{"formula": "WFe₅Pt₆", "sg": "Cmmm", "xc": "r²SCAN", "computed band-gap energy (incl. SOC) [eV]": 0.00}
{"formula": "Ti₂Ta₃W₂N₈", "sg": "P6₃/mmc", "xc": "r²SCAN", "density [g/cm3]": 11.59, "cohesive energy of the solid [eV per atom]": 6.89, "DOS(EF) [per eV per atom]": 0.40}
{"formula": "La₄BiAsTe₂", "sg": "P2/m", "xc": "r²SCAN+rVV10", "shear modulus [GPa]": 32.8, "Young modulus [GPa]": 83.3, "negative ratio of transverse to axial strain": 0.27, "density [g/cm3]": 6.81, "bulk modulus −V(∂P/∂V) [GPa]": 60.4, "A^U": 2.1}
{"formula": "K2CeAs2O6", "sg": "P-3m1", "xc": "r²SCAN", "mean K Bader volume [Å³]": 19.6, "mean Ce Bader volume [Å³]": 15.9, "mean As Bader volume [Å³]": 22.2, "mean O Bader volume [Å³]": 16.8}